TlCd(NO₂)₃ (R3), native Cd interstitial; hybrid DFT (HSE06) (remark: further charges may be stable); transition level ε(+1/+2) measured from the VBM 2.14 eV; transition level ε(+1/+2) measured down from the CBM 1.72 eV; transition level ε(0/+1) measured from the VBM 2.91 eV
V₃Ru₃Rh₂ (Pmmm); DFT (r2SCAN); plasma frequency ωp 5.39 eV; root-mean-square Fermi velocity 4.02 ×10⁵ m/s; λ × ρ0 7.57 ×10⁻¹⁶ Ω m²; ωp,min 4.71 eV; maximum plasma energy ħω_p 5.84 eV; best-axis ρλ 6.64 ×10⁻¹⁶ Ω m²
CsRb₃Zn₂Pb₂ (Pm); DFT (r2SCAN); average Cs Bader charge 0.65 e; average Rb Bader charge 0.70 e; average Zn Bader charge -0.23 e; average Pb Bader charge -1.15 e
MgHgSn₂P₄ (I4̄); r2SCAN+rVV10; elastic modulus c11 92.2 GPa; elastic modulus c12 53.9 GPa; elastic modulus c13 54.0 GPa; elastic modulus c33 90.3 GPa; elastic modulus c44 41.5 GPa; elastic modulus c66 41.0 GPa